Calculated properties

SnP$_{2}$O$_{7}$ in P$\bar{1}$, (1$\bar{1}$0) surface, O termination above O and PO, from the bulk band edges by HSE → CBM depth below vacuum 4.2 eV
Y$_{4}$B$_{3}$C$_{4}$ in P$\bar{1}$ by r²SCAN → incompressibility 103 GPa
P4/mmm TiAl(001) on P21/c La2SiO5(010) by r2SCAN+rVV10 with HSE06 band edges (remark: this method failed a lab check: a barrier's change between two metals on one substrate) → electron injection barrier 1.03 eV, hole injection barrier 5.21 eV
LiMnBO$_{3}$ in P$\bar{6}$, temp. 600 K by r2SCAN+U → cutoff frequency for 50% of the phonon heat transport 75 cm-1, cutoff frequency for 90% of the phonon heat transport 226 cm-1
Gd$_{2}$HfN$_{3}$ in P$\bar{3}$m1 by r²SCAN → net magnetic moment μ 0.0 μB/atom
TlTiF$_{4}$ in C2/c by r2SCAN+U → energy separation to the next valence band of the same spin 2.61 eV
Ag$_{3}$InGa$_{2}$Se$_{6}$ in I$\bar{4}$ by r2SCAN+SOC (remark: The undoped crystal's own electrons and holes change the coefficient by 10 μV/K or more up to 10¹⁹ per cm³ at 900 K, and the second set's often at heavier doping and lower temperature too. Those values, of which some even have their sign reversed, hang on the gap, and on giving electrons and holes the same relaxation time. r2SCAN usually makes a gap too narrow. HSE06 gives these bands a gap of 1.21 eV) → thermopower S (undoped, T = 600 K) -460 μV/K, thermopower S (undoped, T = 900 K) -327 μV/K
L12 MnNi$_{3}$ by r²SCAN → density of electronic states at ε$_{F}$ 0.44 per eV per atom
Cu$_{2}$FeAlO$_{4}$ in P$\bar{3}$m1 by r2SCAN+U → energy above the hull (EAH) 28 meV atom⁻¹, calculated density 5.35 g cm⁻³
tetragonal ZrO$_{2}$, migration of the Al$_{\mathrm{Zr}}$–V$_{\mathrm{Zr}}$ pair, charge state -5 by r²SCAN (remark: The guest and the vacancy have formal charges of one sign, so they may repel, and be kept together only by the definition; With this defect the whole of the smaller supercell can distort from the tetragonal structure, and fall in r2SCAN by 0.8 eV) → migration barrier along [0 0 1] 2.29 eV, highest saddle-point energy for solute jumps 2.13 eV, activation barrier for 3D migration (upper bound) 2.50 eV
Sc$_{5}$Zr$_{3}$ in Pmn2$_{1}$ by r²SCAN → electron population outside the atomic regions per formula unit 0.18
LaCo$_{2}$Ga$_{3}$ in Cmcm by r²SCAN → Ga 4s electron count per atom (filled states) 1.1, centroid of the occupied Ga 4s PDOS (E$_{F}$ = 0) -7.12 eV, Ga 4p electron count per atom (filled states) 2.3, centroid of the occupied Ga 4p PDOS (E$_{F}$ = 0) -3.46 eV